{"compound": "Hg4TeSeS2", "space_group": "I-42m, No. 121", "method": "r2SCAN+rVV10", "formation energy [eV/atom]": -0.18}
{"compound": "WVSiO5", "space_group": "C2/c, No. 15", "method": "HSE06 hybrid DFT", "volume [Å³/atom]": 11.9}
{"compound": "NiPdB", "space_group": "P21/m", "method": "r2SCAN meta-GGA", "electrons per atom (filled shells, Ni 3d)": 8.8, "band centre from the Fermi level (filled shells, Ni 3d) [eV]": -2.36, "electrons per atom (filled shells, Pd 4d)": 9.2, "band centre from the Fermi level (filled shells, Pd 4d) [eV]": -3.35, "electrons per atom (filled shells, B 2p)": 2.6, "band centre from the Fermi level (filled shells, B 2p) [eV]": -5.78}
{"compound": "ZrScSi", "space_group": "P-62m, No. 189", "method": "r2SCAN meta-GGA", "quadrupole coupling size (Zr) [MHz]": 5.43, "highest NQR line (Zr) [MHz]": 1.52}
{"compound": "Ag3RhLa4", "space_group": "P4/mmm, No. 123", "method": "r2SCAN meta-GGA", "wavelength (dip in reflectance) [nm]": 640, "reflectance (dip in reflectance) [%]": 45}
{"compound": "InPt3", "space_group": "I4/mmm, No. 139", "method": "r2SCAN meta-GGA", "nearest neighbours (Pt–In) [Å]": 2.82, "nearest neighbours (Pt–Pt) [Å]": 2.82}
{"compound": "cubic lanthanum dihydride (110)/hexagonal lanthanum fluoride selenide (10-10)", "method": "r2SCAN+rVV10", "shortest distance across [Å]": 2.35, "interface dipole [eV]": -1.02}
{"compound": "NbP2S6", "space_group": "P1, No. 1", "method": "r2SCAN+rVV10", "mean spins with what they induce (Nb) [μB]": 1}
{"compound": "P-3m1 Nd2O2S(01-11) on Fd-3m Si(100)", "method": "r2SCAN+rVV10", "shortest distance across [Å]": 1.71, "interface dipole [eV]": -2.06}
{"compound": "Rb2OsO2Cl4", "space_group": "I4/mmm", "method": "r2SCAN+rVV10 shifted to the HSE06 gap", "onset of direct absorption at 1 per μm [eV]": 4.54, "calculated onset above band gap [eV]": 1.33, "onset of direct absorption at 10 per μm [eV]": 4.67, "direct absorption at 589 nm [per μm]": 0.00, "efficiency of an ideal solar cell 0.5 μm thick by direct absorption [%]": 0.3}
{"compound": "PdSi3P4", "space_group": "I-42m, No. 121", "method": "HSE06 hybrid DFT", "calculated least direct gap [eV]": 1.24, "calculated band gap with spin-orbit coupling [eV]": 0.91}
{"compound": "orthorhombic nickel monosilicide (001) deposited on rhombohedral LiRhO2 (0001)", "method": "r2SCAN+rVV10 with HSE06 band edges", "remark": "this method failed a lab check: a barrier's change between two metals on one substrate", "electron barrier [eV]": 1.04, "hole barrier [eV]": 2.34}
{"compound": "CsNpAs2O8", "space_group": "P-3, No. 147", "method": "r2SCAN+U", "calculated band gap [eV]": 1.77}
{"compound": "Ga3Cu4Sr2Ge", "space_group": "P-4m2, No. 115", "method": "r2SCAN meta-GGA", "quadrupole coupling size (Ge) [MHz]": 43.0, "highest NQR line (Ge) [MHz]": 7.17}
{"compound": "AgPd3Fe", "space_group": "Cmcm, No. 63", "method": "PBEsol+DMFT", "largest lasting moment of a d shell in the paramagnet [μB]": 3.030, "largest instantaneous moment of a d shell [μB]": 3.119}
{"compound": "NaLuFeO3", "space_group": "Cmcm", "method": "r2SCAN+U", "electron mass within layers [m_e]": 0.74, "electron density of states mass [m_e]": 0.67, "effective density of conduction states at 300 K [per cm³]": 1.4e+19, "distance to the next conduction band of its spin [eV]": 0.67, "hole mass [m_e]": 47, "hole mass within layers [m_e]": 42}